DFT results

With r2SCAN meta-GGA, we obtain for MoFeP2 (space group P63/mmc) a d ln M/d ln V of 1.59 and a K of 187 GPa.